Simulation summary

Q: What does PBEsol give for WNi3 (P63/mmc, hexagonal)?
A: The volume of the unit cell is 92.32 Å³ and the number of formula units Z is 2.

Q: What does PET-MAD-S 1.6 (machine-learned potential) give for GaAuTe2 (R-3m, rhombohedral)?
A: The cell volume (hexagonal axes, Z = 3) is 294.4 Å³ and the volume per atom is 24.54 Å³.

Q: What does B3LYP give for SrO2 (I4/mmm, tetragonal)?
A: The unit-cell volume (Z = 2) is 86.70 Å³.

Task: estimate the r²SCAN+rVV10 result for Li2BaMg2Si2 (R-3m, rhombohedral).
Answer: conventional cell volume (hexagonal axes) 468.9 Å³ and number of atoms in the cell 21

Task: estimate the HSE06 result for La2Zr3N6 (C2/m, monoclinic).
Answer: cell volume 335.1 Å³ and number of atoms in the cell 22

Q: What does r²SCAN-L give for Sc3Pt2Ag3 (P-62m, hexagonal)?
A: The unit-cell volume is 152.9 Å³ and the number of formula units Z is 1.

Task: estimate the r²SCAN result for PdNbO4 (P21/c).
Answer: cell volume (Z = 2) 141.0 Å³ and volume per atom 11.75 Å³

Task: estimate the r²SCAN result for YNiCu (Pmma, orthorhombic).
Answer: unit cell volume (6 atoms) 105.9 Å³